Computed values

| compound | symmetry | method | result |
|---|---|---|---|
| AlBiO3 | R-3c | DFT (r2SCAN) | cell volume V (hexagonal axes, Z = 6) 322.5 Å³ |
| rock-salt zirconium monocarbide | - | BEEF-vdW | cell volume V (8 atoms) 104.6 Å³ |
| Br5Cd2ClSr | Cm | DFT (r2SCAN) | cell volume V (Z = 2) 586.3 Å³ |
| BaFe2Si2 | I4/mmm | DFT (r2SCAN) | cell volume V 190.9 Å³; number of formula units Z 2 |
| η-AuSn4 | Ccce | DFT (r2SCAN) | cell volume V (20 atoms) 510.1 Å³ |
| H2Ra2Te | I4/mmm | vdW-DF2 | cell volume V (Z = 2) 316.2 Å³ |
| Nb2Pt2S7Te | Pm | r²SCAN+D3(BJ) | cell volume V 254.2 Å³; number of formula units Z 1 |
| MoTi2Zr | P4/mmm | DFT (r2SCAN) | cell volume V (Z = 1) 72.24 Å³ |
| HfZrSi2SeS | Imm2 | DFT (PBEsol) | cell volume V (24 atoms) 411.5 Å³ |
| C2Si7Sn | Cm | MACE-MPA-0 (machine-learned potential) | cell volume V 345.1 Å³; number of formula units Z 2 |
| HfO6Sn2Zr | R3 | r²SCAN+rVV10 | cell volume V (hexagonal axes, 30 atoms) 513.6 Å³; volume per atom 17.12 Å³ |
| Zn10Ti19O48 | P1 | hybrid DFT (HSE06) | cell volume V 880.1 Å³; number of atoms in the cell 77 |